{"formula": "chalcostibite-type copper antimony diselenide", "case": "small electron polaron", "xc": "r2SCAN+rVV10", "remark": "no self-trapped carrier was found", "stabilisation energy of the self-trapped state [eV]": 0.00}
{"formula": "monoclinic AgSO3F (silver(I) fluorosulfate)", "sg": "No. 4", "case": "small hole polaron", "xc": "r²SCAN", "stabilisation energy of the self-trapped state [eV]": 1.04, "Et − Ev [eV]": 2.35, "distortion energy E_dist [eV]": 1.31}
{"formula": "PtSi3As2", "sg": "P1", "case": "self-trapped hole", "xc": "r²SCAN", "remark": "no self-trapped carrier was found", "stabilisation energy of the self-trapped state [eV]": 0.00}
{"formula": "tetragonal Fe1 Pt1 Sb2 Ti2", "sg": "No. 122", "case": "small electron polaron", "xc": "r²SCAN", "remark": "no self-trapped carrier was found", "stabilisation energy of the self-trapped state [eV]": 0.00}
{"formula": "parawollastonite (calcium metasilicate)", "sg": "No. 14", "case": "small electron polaron", "xc": "r²SCAN", "remark": "no self-trapped carrier was found", "stabilisation energy of the self-trapped state [eV]": 0.00}
{"formula": "triclinic Po4 Rb1 Sb2", "sg": "No. 2", "case": "small hole polaron", "xc": "r2SCAN+rVV10", "remark": "no self-trapped carrier was found", "stabilisation energy of the self-trapped state [eV]": 0.00}
{"formula": "orthorhombic B2 C2 Mg1", "sg": "No. 64", "case": "small hole polaron", "xc": "r²SCAN", "remark": "no self-trapped carrier was found", "stabilisation energy of the self-trapped state [eV]": 0.00}
{"formula": "monoclinic ordered Sr0.25Ca0.75HfO3", "sg": "No. 6", "case": "small electron polaron", "xc": "r²SCAN", "remark": "no self-trapped carrier was found", "stabilisation energy of the self-trapped state [eV]": 0.00}
{"formula": "In2AsP", "sg": "P-4m2", "case": "self-trapped hole", "xc": "r2SCAN+rVV10", "remark": "no self-trapped carrier was found", "stabilisation energy of the self-trapped state [eV]": 0.00}
{"formula": "BaPbF6", "sg": "R-3", "case": "self-trapped electron", "xc": "r²SCAN", "stabilisation energy of the self-trapped state [eV]": 1.15, "depth of the level below the bottom of the conduction band [eV]": 2.86, "distortion energy E_dist [eV]": 1.71, "hopping activation energy Ea [eV]": 0.55}
{"formula": "tetragonal Ba2 Se2 Te1", "sg": "No. 139", "case": "small electron polaron", "xc": "r2SCAN+rVV10", "stabilisation energy of the self-trapped state [eV]": 0.31, "depth of the level below the bottom of the conduction band [eV]": 1.20, "distortion energy E_dist [eV]": 0.89, "hopping activation energy Ea [eV]": 0.31}
{"formula": "tetragonal LaCuOS (lanthanum copper oxysulfide)", "sg": "No. 129", "case": "small hole polaron", "xc": "r²SCAN", "remark": "no self-trapped carrier was found", "stabilisation energy of the self-trapped state [eV]": 0.00}
{"formula": "K2AgAs3Se6", "sg": "P21/c", "case": "self-trapped hole", "xc": "r2SCAN+rVV10", "stabilisation energy of the self-trapped state [eV]": 0.13, "Et − Ev [eV]": 0.32, "distortion energy E_dist [eV]": 0.19}
{"formula": "rhombohedral Mo1 O6 Te1", "sg": "No. 148", "case": "small electron polaron", "xc": "r²SCAN", "remark": "no self-trapped carrier was found", "stabilisation energy of the self-trapped state [eV]": 0.00}